When CaSiO3 (space group C2/c) is calculated with HSE06, the calculated least direct gap is 6.59 eV and the calculated band gap with spin-orbit coupling is 6.59 eV.
We ran r2SCAN+rVV10 on Bi2Sn2Te5 (space group P-3m1) and found that its states at Fermi level with spin-orbit coupling is 0.05 per eV per atom.
When AgMnCdAlO4 (space group I-4) is calculated with PBEsol+U, the magnetic moment is 0.6 μB per atom.
When Ba3Lu2O6 (space group I4/mmm) is calculated with PBEsol, the static dielectric constant is 28.